A-La2O3, Si–O complex (Si(La)–O(i)) by DFT-HSE06 -> binding energy for (Si(La)-O(i))^2+ from Si(La)^+ + O(i)^+ (> 0 is attractive) 0.32 eV, binding energy for (Si(La)-O(i))^+ from Si(La)^+ + O(i)^0 (> 0 is attractive) -0.20 eV, binding energy for (Si(La)-O(i))^- from Si(La)^+ + O(i)^2- (> 0 is attractive) 1.04 eV